Computed values

## Sb4SSeTe4 (Pm, No. 6), two-dimensional crystal, 1 ML
PBE+D3(BJ) results
cleavage energy: 0.5 J m-2

## LiAuF6 (R-3, No. 148), under biaxial strain of -1.6% in the (0001) plane
DFT (LDA) results
frequency of the lowest Γ-point optical mode (negative values denote imaginary frequencies): 165.7 cm^-1

## Na2CdSiO4 (I-42m, No. 121)
DFT-r2SCAN results
D_calc: 3.85 g/cc
E_hull (compound itself excluded from the hull): 46 meV/atom
cohesive energy of the solid: 4.59 eV/atom

## NiCuAl3 (P3m1)
EAM (force field) results
remark: without LO-TO splitting
highest-frequency Γ mode without LO–TO splitting: 308 cm^-1

## Cs2PbBi2Te5 (R3m)
r²SCAN+rVV10 results
V/N: 39 Å³/atom

## CoCl (P63/mmc, No. 194), u: 4.5, double counting: following, kelvin: 600
PBEsol+DMFT at 600 K with U = 4.5 eV, paramagnetic results
DMFT gap in the paramagnetic phase: 1.4 eV
largest long-time local moment (z component, paramagnetic DMFT): 1.9 μ_B
maximum DMFT instantaneous local moment √⟨m_z²⟩: 1.97 μ_B

## SbTeI (C2/m)
r²SCAN+rVV10, averaged at 300 K results
direction-averaged hole mass: 0.81 mₑ

## Rb2OsO4 (P-62m, No. 189)
r²SCAN, from the elastic constants results
polycrystalline longitudinal sound velocity: 3.81 km/s
polycrystalline transverse sound velocity: 2.09 km/s
elastic Debye temperature: 246 K

## hcp Ca (P63/mmc, No. 194), starting from the Cmcm structure
DFT-PBEsol results
D_calc: 1.633 g/cc
average nearest-neighbor distance: 3.849 Å
lattice constant a: 3.849 Å
cell parameter along the c axis: 6.354 Å
d_min(Ca–any atom): 3.849 Å
measured: a = 3.99 Å (hcp, Mg type); Ca (fcc, Fm-3m): density = 1.54 g/cm³ (293 K, macroscopic)

## kesterite Cu2ZnSiTe4
r²SCAN+rVV10 results
total magnetic moment per atom: 0.0 μB/atom

## ScTaV2Re2 (Imm2, No. 44), pressurized to 12 GPa
DFT-PBE results
calculated energy gap: 0.0 eV

## As (P-3m1, No. 164)
r²SCAN+rVV10 results
D_calc: 6.23 g/cc
E_hull (compound itself excluded from the hull): 224 meV/atom
cohesive energy of the solid: 2.84 eV/atom
D(EF): 0.44 per eV per atom
measured: As (R-3m): cohesive energy = 69 kcal/mol (heat of sublimation); As (grey, trigonal, R-3m): density = 5.73 g/cm³ (298 K)

## Na3ScF6 (Fm-3m)
DFT-r2SCAN results
calculated energy gap: 6.6 eV

## Rb3LiI4 (Pm-3m, No. 221)
rev-vdW-DF2 results
remark: doubtful: the cell and its end members may not have kept one structure
mixing energy relative to RbI and LiI in the Fm-3m structure: 91.13 meV/atom

## Ru2IrP2 (P-3m1)
DFT-r2SCAN results
total magnetic moment per atom: 0.0 μB/atom

## K3Ta3O6(BO3)2 (P-62m, No. 189)
HSE06, on the structure from r²SCAN results
high-frequency dielectric constant (HSE06): 3.64